DFT results

Formula; Space group; Functional; Result
Ge3SSe2; Immm, no. 71; PBEsol; "cell volume 248.0 Å³; number of atoms in the cell 12"
Ge2Sb2Se5; R3m, no. 160; rev-vdW-DF2; "cell volume (hexagonal axes) 719.5 Å³; number of atoms in the cell 27"
Ir5Pt; P4/mmm; r²SCAN; "cell volume (6 atoms) 86.34 Å³; volume per atom 14.39 Å³"
ZrPdTe2S2; P2/m, no. 10; r²SCAN; cell volume (6 atoms) 145.2 Å³
ordered Rb0.5K0.5GeI3; P2_1, no. 4; r²SCAN; "cell volume 799.0 Å³; number of atoms in the cell 20"
In2Al5GaTeSe3S4; Cm; rVV10; "cell volume 825.5 Å³; number of formula units Z 2"
La2In2TeSe3; Pm; optPBE-vdW; "cell volume (8 atoms) 228.3 Å³; volume per atom 28.54 Å³"
HfTi2N3; P2/m, no. 10; PBE; "cell volume 124.6 Å³; number of formula units Z 2"